Formula & Symmetry & System & Theory & Result \\
\hline
trigonal ZnMnSe2 & P3m1, #156 & 300 K & r2SCAN & frequency below which heat is carried in 100 nm grains (50%) 59 cm-1; frequency below which heat is carried in 100 nm grains (90%) 113 cm-1 \\
LaFeTeO6 & P-31c & at 600 K & r2SCAN+U & frequency below which heat is carried in 100 nm grains (50%) 74 cm-1; frequency below which heat is carried in 100 nm grains (90%) 289 cm-1 \\
Co21Ga2B6 & Fm-3m & at 300 K & r2SCAN & frequency below which heat is carried in 100 nm grains (50%) 71 cm-1; frequency below which heat is carried in 100 nm grains (90%) 211 cm-1 \\
triclinic Lu3CuO6 & P-1, #2 & 600 K & r2SCAN & frequency below which heat is carried in 100 nm grains (50%) 76 cm-1; frequency below which heat is carried in 100 nm grains (90%) 352 cm-1 \\
tetragonal AgCuHgSiS4 & I-4, #82 & 300 K & r2SCAN & frequency below which heat is carried in 100 nm grains (50%) 31 cm-1; frequency below which heat is carried in 100 nm grains (90%) 156 cm-1 \\
CaPtF6 & P-31c & at 300 K & r2SCAN & frequency below which heat is carried in 100 nm grains (50%) 50 cm-1; frequency below which heat is carried in 100 nm grains (90%) 239 cm-1 \\
MnScInS4 & Imma & at 300 K & r2SCAN & frequency below which heat is carried in 100 nm grains (50%) 53 cm-1; frequency below which heat is carried in 100 nm grains (90%) 161 cm-1 \\
hexagonal K2CaSi2O5(CO3) & P6_322, #182 & 300 K & r2SCAN & frequency below which heat is carried in 100 nm grains (90%) 493 cm-1 \\
trigonal Ba2SrSi6O12N2 & P-3, #147 & 300 K & r2SCAN & frequency below which heat is carried in 100 nm grains (50%) 98 cm-1; frequency below which heat is carried in 100 nm grains (90%) 478 cm-1 \\
cubic MgTiIrAl & F-43m, #216 & 300 K & r2SCAN & frequency below which heat is carried in 100 nm grains (50%) 86 cm-1; frequency below which heat is carried in 100 nm grains (90%) 245 cm-1 \\
AuF4 & Fdd2 & at 300 K & r2SCAN & frequency below which heat is carried in 100 nm grains (50%) 33 cm-1; frequency below which heat is carried in 100 nm grains (90%) 121 cm-1 \\
orthorhombic MgSiO3 perovskite & - & 300 K & r2SCAN & frequency below which heat is carried in 100 nm grains (50%) 166 cm-1; frequency below which heat is carried in 100 nm grains (90%) 460 cm-1 \\
tetragonal Zr2RuPtBi2 & I-42d, #122 & 300 K & r2SCAN & frequency below which heat is carried in 100 nm grains (50%) 57 cm-1; frequency below which heat is carried in 100 nm grains (90%) 109 cm-1 \\
KYbSiS4 & P21 & at 300 K & r2SCAN & frequency below which heat is carried in 100 nm grains (50%) 35 cm-1; frequency below which heat is carried in 100 nm grains (90%) 75 cm-1 \\
orthorhombic KFeBr3 & Pnma, #62 & 300 K & r2SCAN+U+rVV10 & frequency below which heat is carried in 100 nm grains (50%) 41 cm-1; frequency below which heat is carried in 100 nm grains (90%) 101 cm-1 \\
orthorhombic LaBiAl2O6 & Imm2, #44 & 600 K & r2SCAN & frequency below which heat is carried in 100 nm grains (50%) 200 cm-1; frequency below which heat is carried in 100 nm grains (90%) 535 cm-1 \\
tetragonal Cu6TaVS8 & P-4m2, #115 & 600 K & r2SCAN & frequency below which heat is carried in 100 nm grains (50%) 44 cm-1; frequency below which heat is carried in 100 nm grains (90%) 71 cm-1 \\
monoclinic Na2Ba2B10O17(OH)2 & C2, #5 & 300 K & r2SCAN & frequency below which heat is carried in 100 nm grains (50%) 68 cm-1; frequency below which heat is carried in 100 nm grains (90%) 426 cm-1 \\
CoSbAsO6 & P-31c & at 300 K & r2SCAN+U & frequency below which heat is carried in 100 nm grains (50%) 107 cm-1; frequency below which heat is carried in 100 nm grains (90%) 285 cm-1 \\
monoclinic SmSnF7 & P2_1/c, #14 & 300 K & r2SCAN & frequency below which heat is carried in 100 nm grains (50%) 44 cm-1; frequency below which heat is carried in 100 nm grains (90%) 157 cm-1 \\
tetragonal Sr2CuO2I2 & I4/mmm, #139 & 600 K & r2SCAN+rVV10 & frequency below which heat is carried in 100 nm grains (50%) 57 cm-1; frequency below which heat is carried in 100 nm grains (90%) 225 cm-1 \\
orthorhombic TlAgUSe3 & Cmcm, #63 & 300 K & r2SCAN+rVV10 & frequency below which heat is carried in 100 nm grains (50%) 55 cm-1; frequency below which heat is carried in 100 nm grains (90%) 121 cm-1 \\
hexagonal Ba2RhTaO6 & P6_3/mmc, #194 & 600 K & r2SCAN & frequency below which heat is carried in 100 nm grains (50%) 65 cm-1; frequency below which heat is carried in 100 nm grains (90%) 301 cm-1 \\
Bi2NiGaO6 & R3 & at 600 K & r2SCAN+U & frequency below which heat is carried in 100 nm grains (50%) 52 cm-1; frequency below which heat is carried in 100 nm grains (90%) 187 cm-1 \\